Calculated properties

| Formula | Space group | Theory | Remark | Result |
|---|---|---|---|---|
| CuFeP2O7 | P1 | PBEsol+U | - | optical dielectric constant 4.39; ε_ion 9.38; refractive index 2.10; linear birefringence 0.055; reflectivity below the band gap 0.125; α_el 15.2 Å³ per formula unit |
| MgSn(SO4)2 | C2/m | r2SCAN meta-GGA | has imaginary modes | optical dielectric constant 2.99; refractive index 1.73; linear birefringence 0.041; reflectivity below the band gap 0.072; α_el 14.9 Å³ per formula unit; maximum polar-mode LO frequency ω_LO 1289 cm⁻¹ |
| Pb2ZrF8 | Pnma | HSE06 hybrid DFT | - | optical dielectric constant 2.96; refractive index 1.72; linear birefringence 0.028; reflectivity below the band gap 0.070; α_el 14.4 Å³ per formula unit |
| Gd3CuGeS7 | P63 | HSE06 hybrid DFT | - | optical dielectric constant 6.70; refractive index 2.59; linear birefringence 0.037; reflectivity below the band gap 0.196; α_el 39.1 Å³ per formula unit |
| BaLuFe4O7 | P2_1 | HSE06 hybrid DFT | - | optical dielectric constant 4.45; refractive index 2.11; linear birefringence 0.053; reflectivity below the band gap 0.127; α_el 22.7 Å³ per formula unit |
| MgNiSiO4 | Pnma | r2SCAN+U and HSE06 | - | optical dielectric constant 3.11; ε_ion 3.94; refractive index 1.76; linear birefringence 0.003; reflectivity below the band gap 0.076; α_el 7.04 Å³ per formula unit |
| La3FeO6 | Cmc2_1 | HSE06, on the structure from r2SCAN | - | optical dielectric constant 4.00 |
| Zn3ZrTi2N6 | Pna2_1 | r2SCANh | - | optical dielectric constant 6.60; lowest optical phonon frequency ω_opt(Γ) 58 cm⁻¹; max. Gamma-point phonon frequency (incl. LO/TO splitting) 816 cm⁻¹ |